Computed values

DFT (r2SCAN) gives C1 N2 Nb3 Ti1 in Imm2 a density of 7.307 g/cm³, a mean distance to the nearest neighbour of 2.121 Å, a lattice constant a of 4.378 Å, a lattice constant b of 4.405 Å, a lattice constant c of 8.640 Å and a mean distance from the Ti site to its 4 nearest neighbours of 2.149 Å.